{"compound": "MgFeAlO4", "space_group": "P4122", "method": "r²SCAN+U", "maximum integrated spin magnetization within an atomic sphere [μ_B]": 3.84, "average spin splitting within 1 eV below the valence band maximum [eV]": 0.014, "mean spin splitting ⟨ΔEs⟩ of the empty bands (lowest 1 eV) [eV]": 0.003, "total energy of the lowest non-AM ordering minus that of the lowest AM ordering [meV per magnetic atom]": -0.1}
{"compound": "Cu3Fe2(SeO3)6", "space_group": "P21/c", "method": "r²SCAN+U", "maximum integrated spin magnetization within an atomic sphere [μ_B]": 4.00, "total energy of the lowest non-AM ordering minus that of the lowest AM ordering [meV per magnetic atom]": -3.1}
{"compound": "Cu3(P2O7)2", "space_group": "P-1", "method": "DFT-r2SCAN", "maximum integrated spin magnetization within an atomic sphere [μ_B]": 1.02}
{"compound": "La2MnPt4Ga3", "space_group": "P-4m2", "method": "DFT-r2SCAN", "maximum integrated spin magnetization within an atomic sphere [μ_B]": 3.98}
{"compound": "LaFe2Ga2B", "space_group": "P4/mmm", "method": "DFT-r2SCAN", "maximum integrated spin magnetization within an atomic sphere [μ_B]": 2.11, "total energy of the lowest non-AM ordering minus that of the lowest AM ordering [meV per magnetic atom]": -77}
{"compound": "RbFeTe2", "space_group": "C2/c", "method": "r²SCAN+rVV10", "maximum integrated spin magnetization within an atomic sphere [μ_B]": 3.33}
{"compound": "Ti9ZnBi2", "space_group": "P4/mmm", "method": "DFT-r2SCAN", "maximum integrated spin magnetization within an atomic sphere [μ_B]": 0.88}
{"compound": "NiMn5O4(BO3)2", "space_group": "Pmc21", "method": "r²SCAN+U", "maximum integrated spin magnetization within an atomic sphere [μ_B]": 4.18, "average spin splitting within 1 eV below the valence band maximum [eV]": 0.002, "mean spin splitting ⟨ΔEs⟩ of the empty bands (lowest 1 eV) [eV]": 0.00}